DFT results

Formula & Symmetry & Theory & Result \\
\hline
GeHf5N8 & F-43m & WC & conventional cell volume (56 atoms) 705.7 Å³; volume per atom 12.60 Å³ \\
Sr$_{2}$CuO$_{2}$F$_{2}$ & I4/mmm & SevenNet-l3i5 (machine-learned potential) & conventional cell volume (14 atoms) 204.9 Å³; volume per atom 14.63 Å³ \\
niobium gallium carbide & R$\bar{3}$m & r²SCAN & conventional cell volume (hexagonal axes) 175.2 Å³; number of atoms in the cell 12 \\
wurtzite tin carbide & - & GGA-PBEsol & conventional cell volume (Z = 2) 63.63 Å³; volume per atom 15.91 Å³ \\
potassium cyanate & Amm2 & r²SCAN & conventional cell volume 155.7 Å³; number of formula units Z 2; volume per atom 19.46 Å³ \\
Ag$_{6}$SbPS$_{6}$ & R3 & r²SCAN & conventional cell volume (hexagonal axes) 923.3 Å³; number of formula units Z 3 \\
Ba4ZrTi3O12 & I4mm & HSE & conventional cell volume 530.0 Å³; number of formula units Z 2 \\
half-Heusler yttrium platinum bismuthide & - & GGA-PBE & conventional cell volume (12 atoms) 305.6 Å³; volume per atom 25.46 Å³ \\
Zr4N3 & Cmmm & GGA-PBEsol & conventional cell volume (Z = 2) 189.3 Å³; volume per atom 13.53 Å³ \\
Sn$_{2}$Ge$_{3}$Se$_{4}$Te & Cm & PET-MAD-S 1.6 (machine-learned potential) & conventional cell volume 533.0 Å³; number of atoms in the cell 20 \\
C$_{11}$H$_{9}$CuN$_{2}$O$_{6}$P & P$\bar{1}$ & r2SCAN+rVV10 & conventional cell volume (60 atoms) 581.4 Å³; volume per atom 9.690 Å³ \\
HfTa$_{2}$Mn$_{3}$ & P4/mmm & MACE-MPA-0 (machine-learned potential) & conventional cell volume (Z = 1) 88.40 Å³; volume per atom 14.73 Å³ \\
Ni$_{5}$PdB$_{6}$ & Cm & r2SCAN+rVV10 & conventional cell volume (Z = 2) 217.3 Å³ \\
CoPd4Ni2Cu & P4mm & r²SCAN & conventional cell volume 104.4 Å³; number of atoms in the cell 8 \\
Cr2HfGeSe6 & Fdd2 & r²SCAN & conventional cell volume 1826 Å³; number of atoms in the cell 80; volume per atom 22.83 Å³ \\
Ta$_{4}$MoWC$_{2}$N$_{4}$ & Cm & r²SCAN & conventional cell volume 272.6 Å³; number of formula units Z 2; volume per atom 11.36 Å³ \\